Al2Ta5ZrC4 (P-3m1), substitutional vanadium impurity at the Ta site (site 3 of 3), 1 of 20 replaced / SevenNet-l3i5 (machine-learned potential) / substitution energy 0.6 eV
IrRuTaSc (F-43m), substitutional Mo impurity at the Ta site (Mo(Ta)), 1 of 8 replaced / DFT-HSE06 / substitution energy 1.5 eV
InKCl3 (R3), substitutional Cd impurity at the In site (Cd(In)) (site 1 of 2), 1 of 8 replaced / optB86b-vdW (remark: doubtful: it includes the strain energy of another functional's geometry) / substitution energy 0.7 eV
SnZr3N (Cmcm), substitutional P impurity at the N site (P(N)), 1 of 6 replaced / N12 / substitution energy 0.8 eV
Rh3La2Ge (P63/mmc), substitutional Sb impurity at the Ge site (Sb(Ge)), 1 of 6 replaced / optB86b-vdW (remark: doubtful: it includes the strain energy of another functional's geometry) / substitution energy 0.0 eV
Ga6PdRu5 (C2/m), substitutional Cd impurity at the Ga site (Cd(Ga)) (next to 6 Ga, 1 Pd and 7 Ru), 1 of 12 replaced / DFT-HSE06 / substitution energy 2.1 eV
Cd5Se3Te2 (Cm), P substituting for Te (site 1 of 2), 1 in 6 / DFT-r2SCAN / substitution energy 1.6 eV
Hf5TiN6 (P-6m2), Zr substituting for Ti, 1 in 4 / DFT-HSE06 / substitution energy -0.5 eV